First-principles data

Compound & Space group & Case & Method & Remark & Result \\
\hline
BaBi2O5 & Cmcm & holes & r2SCAN with spin–orbit coupling & The undoped crystal's own electrons and holes change the coefficient by 10 μV/K or more up to 10²⁰ per cm³ at 300 K, up to 10²¹ at 600 K and up to 10²¹ at 900 K, and the second set's often at heavier doping and lower temperature too. Those values, of which some even have their sign reversed, hang on the overlap, and on giving electrons and holes the same relaxation time. r2SCAN can close a real gap. HSE06 gives these bands no gap & maximum power factor divided by relaxation time at 300 K 15 ×10¹⁰ W/(m K² s); maximum power factor divided by relaxation time at 600 K 31 ×10¹⁰ W/(m K² s); maximum power factor divided by relaxation time at 900 K 29 ×10¹⁰ W/(m K² s) \\
Cs2KCuF6 & Fm-3m & - & DFT-r2SCAN & without LO-TO splitting & highest optical phonon frequency at Γ 491 cm⁻¹ \\
SrRbI$_2$Br & No. 123 & - & r2SCAN+rVV10 & - & formation enthalpy -1.91 eV atom⁻¹ \\
Al$_6$Ru$_5$Mn & No. 65 & - & DFT-r2SCAN & - & shear elastic modulus 119 GPa; Young's modulus E 297 GPa; negative ratio of transverse to axial strain 0.25; D$_{calc}$ 7.46 g/cm3; inverse volume compressibility 195 GPa; universal anisotropy index A^U 0.11 \\
famatinite Cu$_3$SbS$_4$ & No. 121 & n-type carriers & r2SCAN with spin–orbit coupling & The undoped crystal's own electrons and holes change the coefficient by 10 μV/K or more up to 10²⁰ per cm³ at 300 K, up to 10²¹ at 600 K and up to 10²¹ at 900 K, and the second set's often at heavier doping and lower temperature too. Those values, of which some even have their sign reversed, hang on the overlap, and on giving electrons and holes the same relaxation time. r2SCAN can close a real gap. HSE06 gives these bands a gap of 0.43 eV & Seebeck coefficient (1e+18 cm⁻³ doping, 900 K) 48 uV/K; Seebeck coefficient (1e+19 cm⁻³ doping, 900 K) 47 uV/K; Seebeck coefficient (1e+20 cm⁻³ doping, 900 K) 37 uV/K; Seebeck coefficient (1e+21 cm⁻³ doping, 900 K) -42 uV/K \\
Al$_2$GaScO$_6$ & No. 15 & - & DFT-r2SCAN & - & ratio of bulk modulus to shear modulus 2.13; compressional wave velocity 8.46 km/s; v$_t$ 4.55 km/s; Debye-averaged speed of sound 5.08 km/s; characteristic Debye temperature Θ 688 K; minimum phonon thermal conductivity 2.0 W/mK \\
Cu$_2$O$_3$H$_3$Cl & No. 12 & - & r2SCAN+U & - & asymptotic Curie temperature -69 K \\
CuSi$_2$P$_3$ & No. 44 & at 6 GPa & DFT-PBEsol & - & min. optical phonon freq. at Γ (imag. as negative) 68.01 cm⁻¹; average lattice thermal conductivity at 300 K 25.37 W/mK; mean κ$_{lat}$ of the monoisotopic crystal at T = 300 K 25.80 W/mK \\
VHfTe$_4$ & No. 164 & 1 + 1 superlattice & rVV10 & - & formation enthalpy -0.48 eV atom⁻¹ \\
baddeleyite-type HfO$_2$ & - & complex formed by Ta at the Hf position and Sr at the Hf position & DFT-HSE06 & the host may rearrange around Sr_Hf–Ta_Hf(+1) & ε(+/0) − E$_v$ 0.62 eV \\
GeS$_2$O$_8$ & No. 15 & at 300 K & r2SCAN+rVV10 & - & a-axis κ$_{ph}$ within one 100 nm crystallite 2.4 W/mK; b-axis κ$_{ph}$ within one 100 nm crystallite 0.84 W/mK; lattice thermal conductivity along the c axis within a single 100 nm grain 5.6 W/mK \\
CaPd4Si12 & Im-3 & - & DFT-r2SCAN & - & asymmetry parameter η of the Si EFG tensor 0.60 \\
V$_2$Ca$_3$Si$_3$O$_{12}$ & No. 2 & - & r2SCAN+U & - & bulk elastic modulus 156 GPa \\
ZrY$_3$K$_3$S$_8$ & No. 166 & - & r2SCAN+rVV10 & - & energy above hull (E$_{hull}$) 0.0 meV per atom; cohesive energy (E$_{coh}$) 5.22 eV atom⁻¹; D$_{calc}$ 3.06 g/cm3 \\
Au$_2$SrO$_4$ & No. 88 & n-type carriers & HSE06 with spin–orbit coupling & - & Seebeck coefficient (1e+18 cm⁻³ doping, 600 K) -722 uV/K; Seebeck coefficient (1e+19 cm⁻³ doping, 600 K) -524 uV/K; Seebeck coefficient (1e+20 cm⁻³ doping, 600 K) -326 uV/K; Seebeck coefficient (1e+21 cm⁻³ doping, 600 K) -135 uV/K \\
wurtzite-stannite SnHgAg$_2$S$_4$ & - & - & r2SCAN+rVV10 & - & elastic stiffness C44 10.0 GPa; elastic stiffness C55 10.4 GPa; elastic stiffness C66 10.0 GPa \\
CH$_3$CsN$_2$O & No. 19 & - & DFT-HSE06 & - & computed E$_{gap}$ 5.82 eV \\
K2CN2 & C2/m & - & DFT-r2SCAN & - & static dielectric constant 6.4 \\
Ni2O3 & Fddd & - & r2SCAN+U & - & total magnetic moment per atom 0.00 μ_B/atom \\
VHfBa$_2$O$_6$ & No. 139 & - & r2SCAN+U & - & separation of the two highest valence bands in the VBM spin channel 1.08 eV \\
ordered HgTe$_{0.8}$S$_{0.2}$ & No. 160 & holes & r2SCAN with spin–orbit coupling & The undoped crystal's own electrons and holes change the coefficient by 10 μV/K or more up to 10¹⁹ per cm³ at 300 K, up to 10²⁰ at 600 K and up to 10²⁰ at 900 K, and the second set's often at heavier doping and lower temperature too. Those values, of which some even have their sign reversed, hang on the gap, and on giving electrons and holes the same relaxation time. r2SCAN usually makes a gap too narrow & Seebeck coefficient (1e+19 cm⁻³ doping, 900 K) 15 uV/K; Seebeck coefficient (1e+20 cm⁻³ doping, 900 K) 117 uV/K; Seebeck coefficient (1e+21 cm⁻³ doping, 900 K) 78 uV/K \\
FeCrP$_2$O$_8$ & No. 11 & - & r2SCAN+U and HSE06 & - & static dielectric constant 8.4 \\
spinel ZnGa2O4 & Fd-3m & - & GFN1-xTB (tight binding) & - & V/N 11.7 Å³ per atom \\
Ru$_6$Zr$_5$Mg & No. 71 & - & DFT-r2SCAN & - & reflection dip wavelength λ$_{dip}$ 510 nm; reflectivity at the dip wavelength 47 % \\
Zn0.3125Mg0.6875S/MgS on GaAs(001) & - & - & HSE06 with spin–orbit coupling & - & ΔE$_c$ (MgS relative to Zn$_{0.3125}$Mg$_{0.6875}$S) 0.204 eV; ΔE$_v$ (Zn$_{0.3125}$Mg$_{0.6875}$S relative to MgS) 0.397 eV; computed E$_g$(Zn$_{0.3125}$Mg$_{0.6875}$S) 3.933 eV; computed E$_g$(MgS) 4.534 eV \\
AlCu$_6$KAs$_2$ & No. 166 & - & DFT-r2SCAN & - & formation enthalpy -0.22 eV atom⁻¹ \\
IrPt2Sb6 & P-31m & - & DFT-r2SCAN & - & bare intraband plasma frequency ħω_p 3.06 eV; lowest of the three principal unscreened plasma energies 2.71 eV; lowest-energy plasmon 16.49 eV; percentage of solar radiation absorbed by an opaque slab 46 %; luminous transmittance of a 10 nm thick film 12 %; spectral width of the hyperbolic regime 0.00 eV \\
P63/mmc Zr(0001) on I4/mcm SrS2(112) & - & - & r2SCAN+rVV10 with HSE06 band edges & this method failed a lab check: a barrier's change between two metals on one substrate & Schottky barrier to the conduction band 0.642 eV; Schottky barrier to the valence band 1.73 eV \\
Chevrel-phase Mo$_6$LaSe$_8$ & - & - & DFT-r2SCAN & - & site-resolved magnetic moment (Mo) 0.06 μB \\
CeRb$_2$Br$_6$ & No. 14 & - & DFT-HSE06 & - & computed E$_{gap}$ 2.70 eV \\
TiZrCo$_4$Si$_4$ & No. 123 & 1 + 1 superlattice & DFT-r2SCAN & - & formation enthalpy -0.66 eV atom⁻¹ \\
Sn$_2$Al$_2$SrBa$_2$ & No. 71 & - & DFT-r2SCAN & - & optical dielectric constant (real part, 633 nm) 8.1; imaginary relative permittivity (2nk) at 633 nm 16 \\